Calculated properties

According to DFT-r2SCAN, the (100) surface of Sc<sub>2</sub>CSe (Fd-3m) (remark: on (100), N next to Sc, H to C) has a r2SCAN dissociative adsorption energy of NH<sub>3</sub> (adjacent fragments) of -2.01 eV. According to DFT-r2SCAN, the (100) surface of Al<sub>8</sub>Mn<sub>4</sub>Nd (I4/mmm) (remark: on the Al side of (100), N next to Mn, H to Al and Mn) has a r2SCAN dissociative adsorption energy of NH<sub>3</sub> (adjacent fragments) of -1.21 eV.